CNTi2 (R-3m, no. 166) by DFT-r2SCAN -> E_f -1.47 eV per atom
B2MoTi2 (P4/mbm, no. 127) by DFT-r2SCAN -> E_f -0.72 eV per atom
CuLaTe2 (P2_1/c, no. 14) by DFT-r2SCAN -> E_f -1.19 eV per atom
Cu3I25Y6 (Cm, no. 8) by r2SCAN+rVV10 -> E_f -1.13 eV per atom